Simulation summary

formula; space group; theory; result
AgCsHg2Si2Te6; P-1; DFT-PBEsol; "cell volume V 874.8 Å³; number of formula units Z 2; volume per atom 36.45 Å³"
GaH6K2Na; Fm-3m; SG4; "cell volume (40 atoms) 518.8 Å³; volume per atom 12.97 Å³"
L12 Fe3Pt; -; DFT-PBEsol; "cell volume 50.14 Å³; number of atoms in the cell 4"
AsKSiTe; Pca21; DFT (r2SCAN); "unit cell volume 501.8 Å³; number of formula units Z 4; volume per atom 31.36 Å³"
Br6Cs2Hf; R-3m; DFT-PBEsol; "cell volume V (hexagonal axes) 940.8 Å³; number of formula units Z 3; volume per atom 34.85 Å³"
AcSe2Tl; R-3m; r2SCANh; "unit cell volume (hexagonal axes) 415.6 Å³; number of formula units Z 3; volume per atom 34.63 Å³"
Cr2InLuO8; P-3m1; MS-PBEl; "unit cell volume 216.3 Å³; number of formula units Z 1; volume per atom 18.03 Å³"
Na4H4Cl5F3; Cm; DFT (r2SCAN); "conventional cell volume 548.5 Å³; number of formula units Z 2"